Calculated properties

Ti5AlGeSi8 (space group P-1, #2), (001) facet by r2SCAN (remark: on (001), next to Si and Ti) -> N2 dissociation barrier relative to the adsorbed molecule at the r2SCAN level 0.65 eV, transition-state energy E_TS for dissociative adsorption of N2 (r²SCAN) -0.02 eV, E_FS(N2 dissociation, adjacent fragments, r²SCAN) -1.40 eV